First-principles data

DFT (r2SCAN) run on PrNiZnAl3 (P-6m2, No. 187) finished: conventional cell volume = 104.2 Å³, number of atoms in the cell = 6
hybrid DFT (HSE06) run on Ba5Cr5O14 (P-3m1, No. 164) finished: unit cell volume = 338.6 Å³, number of atoms in the cell = 24, volume per atom = 14.11 Å³
DFT (PBEsol) run on Sc4TeSe (Cmcm) finished: unit cell volume = 490.0 Å³, number of atoms in the cell = 24
DFT-LDA run on Bi2Cl2I3Br (P1) finished: conventional cell volume = 291.4 Å³, number of formula units Z = 1
PET-MAD-S 1.6 (machine-learned potential) run on ZrPtGe (F-43m, No. 216) finished: cell volume (Z = 4) = 235.3 Å³
PET-OMAD-S (machine-learned potential) run on WSiAs (P4/nmm, No. 129) finished: unit cell volume = 90.79 Å³, number of atoms in the cell = 6, volume per atom = 15.13 Å³
r2SCAN+rVV10 run on PuGeI6 (C2/m, No. 12) finished: volume of the conventional unit cell (16 atoms) = 642.4 Å³
DFT (PBE) run on LiCrCl4 (P2/c, No. 13) finished: cell volume = 263.2 Å³, number of atoms in the cell = 12
r2SCAN+U run on titanium(III) oxide (Pbca, No. 61) finished: unit cell volume (40 atoms) = 424.4 Å³, volume per atom = 10.61 Å³
DFT (PBEsol) run on ScRhH6 (R-3m, No. 166) finished: unit cell volume (hexagonal axes, 24 atoms) = 169.0 Å³
DFT (r2SCAN) run on FeRh6Ir5 (Immm, No. 71) finished: unit cell volume = 331.7 Å³, number of formula units Z = 2, volume per atom = 13.82 Å³
WC run on chalcopyrite silver gallium selenide finished: unit cell volume = 395.4 Å³, number of atoms in the cell = 16